First-principles data

Crystal; Symmetry; Case; Theory; Remark; Result
Pb7SnPd7; Pm; -; PET-MAD-S 1.6 (machine-learned potential); -; "transverse elastic wave velocity in the polycrystal 1.390 km s⁻¹; Debye temperature Θ_D from the average sound velocity 166.5 K"
IrTlRb2O4; I-4m2; -; DFT-r2SCAN; -; "average QTAIM charge of Rb 0.85 e; average QTAIM charge of Tl 0.79 e; average QTAIM charge of Ir 1.61 e; average QTAIM charge of O -1.03 e"
RhIrSrO6; P312; -; rev-vdW-DF2; -; net magnetization 0.20 μ_B/atom
lithium nickel fluorosulfate (LiNi(SO4)F); P-1; -; r2SCAN+U; without LO-TO splitting; highest phonon wavenumber at q = 0 (without LO–TO splitting) 1184 cm-1
ZrAg3Cl7; Cm; -; r2SCAN+rVV10; -; "number of electrons in occupied 4d states per Ag atom 9.9; mean energy of the filled silver 4d states measured from the valence band edge -2.04 eV; number of electrons in occupied 4d states per Zr atom 2.4; number of electrons in occupied 3p states per Cl atom 5.5; mean energy of the filled chlorine 3p states measured from the valence band edge -2.93 eV"
Cu (110)/LaYO3 (001) interface; -; -; r2SCAN+rVV10 with HSE06 band edges; this method failed a lab check: a barrier's change between two metals on one substrate; "n-type barrier height 2.82 eV; p-type barrier height 3.53 eV"
SnPd2Ca2; C2/c; (010) slab; DFT-r2SCAN; -; electron work function 3.47 eV
La4Ge3S12; R3c; -; DFT-r2SCAN; -; highest polar LO phonon frequency 422 cm-1
FrCl; Fm-3m; -; DFT-HSE06; -; calculated band gap E_g 5.51 eV
Ag2PdO2; Immm; -; DFT-HSE06; -; calculated direct gap E_g,dir 1.698 eV
LiAlSi2O6; C2/c; Al on Si's site; r2SCAN with HSE06 band edges; -; "no-phonon line energy for electron trapping by the defect in charge state 0 6.03 eV; relaxation energy for electron capture in charge state 0 1.41 eV; mean phonon energy E_ph for capture of an electron by the 0 charge state 79 meV; Huang–Rhys factor (lower bound) for electron capture in the 0 charge state 17.9; classical CC-diagram barrier to nonradiative electron trapping by a defect of charge 0 3.77 eV; emission peak energy for radiative electron capture in charge state 0 4.62 eV"
YScAl2N4; P2/m; +1.2% biaxial strain in the (001) plane; DFT-PBEsol; -; "total energy per atom referenced to zero strain 4.537 meV atom⁻¹; average in-plane stress (σ_xx + σ_yy)/2 (tensile > 0) 5.829 GPa"
CoBa3N2F; P4/mmm; -; DFT-r2SCAN; -; "elastic shear modulus 31.1 GPa; Young's modulus 80.4 GPa; Poisson's ratio 0.29; theoretical density 5.74 g/cm^3; hydrostatic bulk modulus 62.7 GPa; elastic anisotropy index Aᵁ 1.7"
Y3CuO6; P-1; -; the RPA on the bulk modulus (on r2SCAN's orbitals); -; RPA bulk modulus 147 GPa
VNi2Ga/Cd2SeTe (001); -; -; r2SCAN with HSE06 band edges; this method failed its lab check; "n-type barrier height -0.10 eV; p-type barrier height 1.19 eV"
phosphorus replacing silicon at the interface between Sc3Si5(11-20) and Si(001); -; 1.12 x 10^14 cm^-2; DFT-r2SCAN; "an idealized interface; this method failed its lab check"; "ΔE vs. main interface site (Si site, Si interior) 1.21 eV; substitutional impurity energy in the seventh atomic plane of silicon, referenced to the principal interface site 1.17 eV; substitutional impurity energy in the third atomic plane of silicon, referenced to the principal interface site 0.77 eV; ΔE vs. main interface site (Si site, atomic layer 1 of Si) 0.40 eV; energy on the Si site in the first atomic layer of Sc3Si5 relative to the main interface site 0.22 eV; ΔE vs. main interface site (Si site, 3rd atomic layer of Sc3Si5) 0.00 eV"